Simulation summary

r²SCAN predicts that zircon-type ThGeO4 has a second-order elastic constant C11 of 294 GPa, a second-order elastic constant C12 of 60.5 GPa, a second-order elastic constant C13 of 121 GPa, a second-order elastic constant C33 of 348 GPa, a second-order elastic constant C44 of 55.3 GPa and a second-order elastic constant C66 of 17.6 GPa. r2SCAN+rVV10 predicts that ZnAl2Te2Se2 in P1 has a second-order elastic constant C24 of -8.1 GPa, a second-order elastic constant C25 of 0.7 GPa, a second-order elastic constant C26 of 0.7 GPa, a second-order elastic constant C34 of -7.3 GPa, a second-order elastic constant C35 of -0.8 GPa and a second-order elastic constant C36 of 0.0 GPa. r2SCAN+rVV10 gives C4H8CuN4O8 in C2/c a second-order elastic constant C11 of 35.7 GPa, a second-order elastic constant C12 of 13.6 GPa, a second-order elastic constant C13 of 22.6 GPa, a second-order elastic constant C22 of 59.1 GPa, a second-order elastic constant C23 of 29.9 GPa and a second-order elastic constant C33 of 63.2 GPa. r²SCAN gives Mg6IrBi2 in P-62m a second-order elastic constant C11 of 64.2 GPa, a second-order elastic constant C12 of 33.7 GPa, a second-order elastic constant C13 of 49.2 GPa, a second-order elastic constant C33 of 55.3 GPa and a second-order elastic constant C44 of 13.7 GPa. r²SCAN gives La6Sn3N2 in I4/mmm a second-order elastic constant C11 of 91.3 GPa, a second-order elastic constant C12 of 48.4 GPa, a second-order elastic constant C13 of 30.7 GPa, a second-order elastic constant C33 of 106 GPa, a second-order elastic constant C44 of 22.5 GPa and a second-order elastic constant C66 of 45.5 GPa. r²SCAN gives Cs3La(N3)6 in P-1 a second-order elastic constant C24 of 0.4 GPa, a second-order elastic constant C25 of 1.2 GPa, a second-order elastic constant C26 of 0.3 GPa, a second-order elastic constant C34 of -0.2 GPa, a second-order elastic constant C35 of -1.2 GPa and a second-order elastic constant C36 of 1.2 GPa. r2SCAN+rVV10 predicts that MnPtSe4 in C2/m has a second-order elastic constant C46 of -19.1 GPa. r²SCAN predicts that ErScS3 in Pnma has a second-order elastic constant C44 of 21.9 GPa, a second-order elastic constant C55 of 52.1 GPa and a second-order elastic constant C66 of 47.5 GPa. r²SCAN predicts that HfNb3B4 in Pmm2 has a second-order elastic constant C11 of 522 GPa, a second-order elastic constant C12 of 147 GPa, a second-order elastic constant C13 of 126 GPa, a second-order elastic constant C22 of 476 GPa, a second-order elastic constant C23 of 134 GPa and a second-order elastic constant C33 of 459 GPa. r2SCAN+rVV10 predicts that C16H12CdN10O6 in P-1 has a second-order elastic constant C45 of -0.8 GPa, a second-order elastic constant C46 of -4.3 GPa and a second-order elastic constant C56 of 1.2 GPa. r2SCAN+rVV10 predicts that C3H19NNa2O12P2 in P-1 has a second-order elastic constant C45 of -1.5 GPa, a second-order elastic constant C46 of -0.4 GPa and a second-order elastic constant C56 of 3.0 GPa. r²SCAN gives LuOs2Si2 in I4/mmm a second-order elastic constant C11 of 299 GPa, a second-order elastic constant C12 of 115 GPa, a second-order elastic constant C13 of 144 GPa, a second-order elastic constant C33 of 283 GPa, a second-order elastic constant C44 of 83.3 GPa and a second-order elastic constant C66 of 116 GPa. r²SCAN predicts that NbPd5Al in P4/mmm has a second-order elastic constant C11 of 259 GPa, a second-order elastic constant C12 of 141 GPa, a second-order elastic constant C13 of 138 GPa, a second-order elastic constant C33 of 247 GPa, a second-order elastic constant C44 of 87.1 GPa and a second-order elastic constant C66 of 86.3 GPa. r2SCAN+rVV10 and r2SCAN gives MgCdTeSe in Cc a second-order elastic constant C46 of 0.0 GPa. r2SCAN+U predicts that Mg2NbMoO6 in R3 has a second-order elastic constant C15 of -17.9 GPa. r²SCAN gives KYb(BH4)4 in C2/c a second-order elastic constant C44 of 2.7 GPa, a second-order elastic constant C55 of 4.5 GPa, a second-order elastic constant C66 of 1.9 GPa, a second-order elastic constant C15 of -1.0 GPa, a second-order elastic constant C25 of -0.4 GPa and a second-order elastic constant C35 of 0.0 GPa.